Computed values

Cu₃Mn₄O₁₂ (Immm) by r²SCAN+U → Fermi-level density of states 0.087 per eV per atom
KAgTiSe₃ (P2₁/m) by r²SCAN+rVV10 → energy above the ground-state hull 28 meV per atom, E_coh 3.93 eV/atom, density 5.02 g/cm³
SbTeI (Pnma) by optB86b-vdW → net magnetization 0.00 μB per atom
Sr₂RuIrO₆ (R-3) by r²SCAN → Ru magnetic moment 1.33 Bohr magnetons, Ir magnetic moment 0.32 Bohr magnetons, O magnetic moment 0.13 Bohr magnetons
TaMoVCrC₂ (P4mm) by PET-OMat-S (machine-learned potential) → lowest zone-center optical phonon frequency (negative if imaginary) 139.3 1/cm
AgZn₂Ga₃ (Fddd) by r²SCAN → ε1 at 633 nm -23, optical dielectric constant (imaginary part, 633 nm) 32
VW₂Mo (F-43m) by r²SCAN → mean atomic volume 15.2 A^3/atom
C₁₁H₉Cl₂N₃O₅ (P-1) by r²SCAN+rVV10 → Bader volume averaged over C sites 8.6 Å3, Bader volume averaged over H sites 5.7 Å3, Bader volume averaged over O sites 15.4 Å3, Bader volume averaged over N sites 9.1 Å3, Bader volume averaged over Cl sites 29.4 Å3
RbPt2S3 (R-3m), interstitial H, in the growth that favours it most by r²SCAN with HSE06 band edges → formation energy at the VBM for charge state +1 0.30 eV, formation energy at the VBM for charge state 0 1.43 eV, formation energy at the VBM for charge state -1 3.12 eV
Hf₄InSn (P4/mcc), substitutional Zr on the Hf site (Zr_{Hf}), 1 in 16 by PBEsol → N(E) within ~0.4 eV of EF 0.758 states/eV per atom
Sr₂PdAuGa₄ (Amm2) by r²SCAN → worst-axis ρ0λ 21.5 ×10⁻¹⁶ Ω m²
Pa (110)/LiO (0001) interface by r²SCAN+rVV10 → shortest nearest-neighbour distance across the interface 2.15 Å, potential step due to the interface dipole 0.47 eV